First-principles data

| Formula | Symmetry | Case | Functional | Work function Φ [eV] |
|---|---|---|---|---|
| (10-12)-oriented BaTl2 surface | P6_3/mmc | Tl-terminated, with Tl and 2 Ba beneath | r2SCAN | 2.78 |
| (11-20)-oriented Fe2CoNi4 surface | R3m | film 4.9 angstroms in thickness | PBEsol | 4.46 |
| (001)-oriented Mg2Pd3Zn4 surface | C2/m | film 15.0 angstroms in thickness | r2SCAN | 4.47 |
| (100)-oriented Fe13Ge3 surface | Pm-3m | Fe2Ge2-terminated, with 4 Fe beneath | r2SCAN | 3.94 |
| half-Heusler YPdSb | F-43m | (100) surface, ending in half a plane of Pd over YSb | r2SCAN | 3.49 |
| Sc4Rh2Pd | R-3m | (10-11) surface, ending in Sc over Rh, Sc and Pd | r2SCAN | 2.99 |
| (0001)-oriented ZnGeAsP surface | R3m | Zn-terminated, with P beneath | r2SCAN | 3.17 |
| LiMoOsAl | F-43m | (110) surface, 10.6 Å film | HSEsol | 4.16 |
| (001)-oriented IrRh2 surface | I4_1/amd | film 5.7 angstroms in thickness | r2SCAN | 5.17 |
| (010)-oriented Ta3WMo surface | C2/m | film 4.5 angstroms in thickness | PBEsol | 4.66 |
| (11-20)-oriented UCu2P2 surface | P-3m1 | film 5.8 angstroms in thickness | PBEsol+D3(BJ)-ATM | 3.76 |
| VFe | Pm-3m | (210) surface | r2SCAN | 4.08 |
| (001)-oriented sodium zinc antimonide surface | P4/nmm | - | r2SCAN | 2.79 |
| (130)-oriented Sc3AlO surface | Cmcm | Al-terminated, with 3 Sc beneath | r2SCAN | 3.22 |
| (110)-oriented ScHfP2 surface | I4_1/amd | film 3.7 angstroms in thickness | HSE06 | 3.58 |
| (100)-oriented TmNi4Cd surface | F-43m | terminated by a half layer of Tm, with 2 Ni beneath | r2SCAN | 3.35 |